Simulation summary

* Co3Pd3HfGe4 (Pm, #6): r²SCAN volume of the conventional unit cell (Z = 1) 157.9 Å³, volume per atom 14.35 Å³
* SnO2 (Fddd): LAK volume of the conventional unit cell (24 atoms) 332.9 Å³
* CaRhGa4 (Cmcm, #63): r²SCAN volume of the conventional unit cell (Z = 4) 433.9 Å³, volume per atom 18.08 Å³
* LiCoF4 (I4_1/amd, #141): MACE-MPA-0 (machine-learned potential) volume of the conventional unit cell 300.3 Å³, number of formula units Z 4
* Sb2AgTe4 (P3m1, #156): r2SCAN+rVV10 volume of the conventional unit cell 220.7 Å³, number of atoms in the cell 7
* Zn6Sc5N9 (R-3m, #166): LDA volume of the conventional unit cell (hexagonal axes) 651.0 Å³, number of formula units Z 3
* L12 CrNi3 (Pm-3m): SevenNet-l3i5 (machine-learned potential) volume of the conventional unit cell 44.36 Å³, number of formula units Z 1, volume per atom 11.09 Å³
* europous chloride (EuCl2) (P-62m, #189): r2SCAN+rVV10 volume of the conventional unit cell (Z = 3) 218.4 Å³, volume per atom 24.27 Å³
* LaPtGa (P6_3/mmc, #194): PBEsol volume of the conventional unit cell 130.7 Å³, number of atoms in the cell 6, volume per atom 21.79 Å³
* Ti9Re7Ni2 (Cmmm, #65): r²SCAN volume of the conventional unit cell (Z = 2) 527.8 Å³
* CsK2InCl6 (R3, #146): LDA volume of the conventional unit cell (hexagonal axes) 948.9 Å³, number of formula units Z 3, volume per atom 31.63 Å³
* RbTiCl3 (P6_3/mmc, #194): r2SCAN+rVV10 volume of the conventional unit cell (Z = 2) 254.4 Å³
* GeSiO4 (P-421m): rigid-ion Morse (force field) volume of the conventional unit cell (12 atoms) 106.6 Å³
* PdIn (Pm-3m): r²SCAN volume of the conventional unit cell 34.88 Å³, number of atoms in the cell 2
* TaRuNi4 (F-43m): r²SCAN volume of the conventional unit cell 287.0 Å³, number of formula units Z 4
* SrSe2 (I4/mmm, #139): SCAN+rVV10 volume of the conventional unit cell (6 atoms) 176.9 Å³
* LiCa2ICl4 (P-1, #2): r²SCAN volume of the conventional unit cell 492.6 Å³, number of formula units Z 2, volume per atom 30.79 Å³
* K2HfH6 (P-62m): SevenNet-l3i5 (machine-learned potential) volume of the conventional unit cell (9 atoms) 111.6 Å³
* beta-InSe (P63/mmc): rVV10 volume of the conventional unit cell 247.1 Å³, number of formula units Z 4
* La2Co2Sn (R-3m, #166): r2SCAN+rVV10 volume of the conventional unit cell (hexagonal axes, 15 atoms) 419.5 Å³, volume per atom 27.97 Å³
* Al2AsN (Cm, #8): BLYP volume of the conventional unit cell (24 atoms) 390.0 Å³
* Cs2BeTiO4 (Imm2): r²SCAN volume of the conventional unit cell 322.4 Å³, number of atoms in the cell 16
* Ga3AlSb2As2 (Amm2, #38): LDA volume of the conventional unit cell 400.9 Å³, number of formula units Z 2, volume per atom 25.06 Å³
* Y3Cu2PdIn3 (P-62m, #189): PET-MAD-S 1.6 (machine-learned potential) (remark: doubtful: it relaxed to a cell whose proportions differ from the given one's by over 8%) volume of the conventional unit cell 192.3 Å³, number of atoms in the cell 9
* HfSiO4 (I41/amd): HSE06 volume of the conventional unit cell (Z = 4) 255.9 Å³
* CeNi4Pb (F-43m, #216): r²SCAN volume of the conventional unit cell (24 atoms) 361.0 Å³
* TaNb2Sb3 (Imm2, #44): r²SCAN volume of the conventional unit cell 509.3 Å³, number of atoms in the cell 24
* Y2SnS (R-3m, #166): WC volume of the conventional unit cell (hexagonal axes) 287.7 Å³, number of formula units Z 3
* KNbB2O6 (P1, #1): r2SCAN+rVV10 volume of the conventional unit cell (10 atoms) 136.2 Å³
* La2Pd6Ge3 (P-62m, #189): r²SCAN volume of the conventional unit cell (Z = 1) 213.3 Å³
* orthorhombic yttrium(III) fluoride (Pnma, #62): r²SCAN volume of the conventional unit cell (Z = 4) 191.5 Å³
* NbVMoSi (Ama2, #40): PET-OMat-S (machine-learned potential) volume of the conventional unit cell 238.0 Å³, number of atoms in the cell 16